Calculated properties

Compound & Symmetry & Theory & Result \\
\hline
YPt2Pb & P63/mmc & r²SCAN & formation energy -0.86 eV/atom \\
YPt5Al2 & I4/mmm & r²SCAN & volume 15.8 Å³/atom \\